| compound | space group | case | functional | remark | result |
|---|---|---|---|---|---|
| SrCaCuF6 | P-31c | - | r2SCAN | - | magnetisation 0.084 T |
| BaRh2Si9 | C2/c | phosphorus-on-silicon substitution, lattice site 4e (0, 0.75, 0.25), growth environment where the defect forms most readily | r²SCAN with HSE06 band edges | further charges may be stable | formation energy with Fermi level at valence band top (charge +1) 0.49 eV; formation energy with Fermi level at valence band top (charge 0) 0.82 eV |